Simulation summary

crystal & space group & method & theoretical band gap [eV] \\
\hline
Ca2Ti2O5Br2 & No. 139 & r2SCAN+rVV10 & 2.5 \\